compound & symmetry & system & measured & functional & remark & result \\
\hline
Sc5GaSn3 & P63/mcm & - & - & DFT (r2SCAN) & - & energy above hull 0.0 meV/atom; cohesive energy 4.37 eV/atom; states at Fermi level 0.92 per eV per atom; unenhanced Sommerfeld coefficient 19.53 mJ/(mol K²); density 5.46 g/cm³; formation energy with spin-orbit coupling -0.733 eV/atom \\
La8As3Te4S & R-3m & - & - & r²SCAN+rVV10 & - & energy above hull 4 meV/atom; cohesive energy 5.47 eV/atom; states at Fermi level 0.40 per eV per atom; unenhanced Sommerfeld coefficient 15.2 mJ/(mol K²); density 6.29 g/cm³; formation energy with spin-orbit coupling -1.963 eV/atom \\
tetragonal BaMgZnGe₂ & I4̄m2 & - & - & DFT (r2SCAN) & - & energy above hull 7 meV/atom; cohesive energy 3.09 eV/atom; states at Fermi level 0.16 per eV per atom; unenhanced Sommerfeld coefficient 1.95 mJ/(mol K²); density 5.36 g/cm³ \\
tetragonal Ba₂CuSe₃ & P4/nmm & - & - & PET-MAD, harmonic, at constant volume, on a structure that the potential relaxed and DFT didn't & - & harmonic heat capacity at 298 K by a learned potential 146.4 J/(mol K) \\
Cr2NiRh5 & I4/mmm & - & - & DFT (r2SCAN) & - & energy above hull 31 meV/atom; cohesive energy 4.96 eV/atom; states at Fermi level 1.10 per eV per atom; unenhanced Sommerfeld coefficient 20.64 mJ/(mol K²); density 10.6 g/cm³ \\
Rh7Ga & Fm-3m & - & - & PBEsol+DMFT & - & electronic heat capacity coefficient γ 24.224 mJ/(mol K²) \\
orthorhombic LaPd₅Al₂ & Immm & - & - & DFT (r2SCAN) & - & energy above hull 97 meV/atom; cohesive energy 4.76 eV/atom; states at Fermi level 0.48 per eV per atom; unenhanced Sommerfeld coefficient 9.04 mJ/(mol K²); density 8.54 g/cm³ \\
HfRhPt4 & C2/m & - & - & DFT (r2SCAN) & - & energy above hull 80 meV/atom; cohesive energy 6.46 eV/atom; states at Fermi level 0.73 per eV per atom; unenhanced Sommerfeld coefficient 10.32 mJ/(mol K²); density 18.78 g/cm³; formation energy with spin-orbit coupling -0.683 eV/atom \\
trigonal magnesium aluminium oxide (MgAl2O4) & P3m1 & - & MgAl2O4 (spinel, Fd-3m): standard entropy = 84.5 J/(mol K) (298 K) & DFT (r2SCAN) & - & vibrational entropy (50 K) 1.4 J/(mol K); vibrational entropy (100 K) 8.4 J/(mol K); vibrational entropy (200 K) 41.3 J/(mol K); vibrational entropy (298 K) 79.8 J/(mol K); vibrational entropy (600 K) 175.7 J/(mol K); vibrational entropy (1000 K) 259.0 J/(mol K) \\
SrLa3Pd8 & P3m1 & - & - & DFT (r2SCAN) & - & energy above hull 70 meV/atom; cohesive energy 4.61 eV/atom; states at Fermi level 0.65 per eV per atom; unenhanced Sommerfeld coefficient 18.5 mJ/(mol K²); density 9.32 g/cm³ \\
monoclinic SrEu₂UO₆ & P2₁/c & - & - & DFT (r2SCAN) & - & energy above hull 36 meV/atom; cohesive energy 6.27 eV/atom; states at Fermi level 1.15 per eV per atom; unenhanced Sommerfeld coefficient 27.0 mJ/(mol K²); density 7.61 g/cm³; formation energy with spin-orbit coupling -3.425 eV/atom \\
tetragonal Cs₅PdAuO₂ & P4/mmm & - & - & r²SCAN+rVV10 & - & energy above hull 91 meV/atom; cohesive energy 2.77 eV/atom; states at Fermi level 0.73 per eV per atom; unenhanced Sommerfeld coefficient 15.48 mJ/(mol K²); density 5.17 g/cm³; formation energy with spin-orbit coupling -0.779 eV/atom \\
melt-quenched amorphous Si₈₆C₁₄ (2.503 g/cm3) & - & - & - & r²SCAN+rVV10 & a learned potential made the glass & vibrational entropy at 300 K 2.16 k_B per atom; zero-point energy 69.0 meV/atom \\
cubic ScVCrSn & F4̄3m & - & - & harmonic phonons (r²SCAN, with PBEsol+U's Born charges) & - & ratio of the lowest phonon gap's upper edge to its lower (1 if there is no gap) by r2SCAN 1; zero-point energy by r2SCAN 33.0 meV per atom; vibrational entropy at 298 K by r2SCAN 124.8 J/(mol K); harmonic heat capacity at 298 K by r2SCAN 93.6 J/(mol K) \\
trigonal Ni₂Au & P3̄m1 & - & - & PBEsol+DMFT & - & electronic heat capacity coefficient γ 59.22 mJ/(mol K²) \\
trigonal NbRe₂S₄Se₂ & P3m1 & - & - & PBEsol+DMFT & - & electronic heat capacity coefficient γ 15.309 mJ/(mol K²) \\
hexagonal Y₁₀RuAg₃ & P6₃/mmc & - & - & DFT (r2SCAN) & - & energy above hull 0.0 meV/atom; cohesive energy 4.25 eV/atom; states at Fermi level 0.87 per eV per atom; unenhanced Sommerfeld coefficient 28.7 mJ/(mol K²); density 5.75 g/cm³ \\
V2CoSi & Ama2 & - & - & DFT (r2SCAN) & - & energy above hull 85 meV/atom; cohesive energy 5.09 eV/atom; states at Fermi level 0.72 per eV per atom; unenhanced Sommerfeld coefficient 6.80 mJ/(mol K²); density 6.57 g/cm³ \\
α-SrCr₂O₄ & - & - & - & r²SCAN+U & - & isochoric heat capacity (50 K) 14.0 J/(mol K); isochoric heat capacity (100 K) 42.7 J/(mol K); isochoric heat capacity (200 K) 99.4 J/(mol K); isochoric heat capacity (298 K) 130.9 J/(mol K); isochoric heat capacity (600 K) 161.7 J/(mol K); isochoric heat capacity (1000 K) 169.4 J/(mol K) \\
full-Heusler TiMn2Ge & Fm-3m & - & - & PBEsol+DMFT & - & electronic heat capacity coefficient γ 25.660 mJ/(mol K²) \\
Ni2InSn & Ama2 & at 4 GPa & - & PBEsol+DMFT & - & electronic heat capacity coefficient γ 4.696 mJ/(mol K²) \\
rhombohedral MgSnTe₂ & R3̄m & - & - & a learned potential, harmonic, at constant volume, without any electrons' part, on a structure that the potential relaxed and DFT didn't & - & harmonic heat capacity at 298 K by a learned potential 97.2 J/(mol K) \\
Sr2Cu2O5 & Pbam & -2% uniaxial strain along [001] & - & PBEsol+DMFT & - & electronic heat capacity coefficient γ 1.899 mJ/(mol K²) \\
orthorhombic Ni₃Au₃Ga₂ & Pmmm & - & - & PBEsol+DMFT & - & electronic heat capacity coefficient γ 10.696 mJ/(mol K²) \\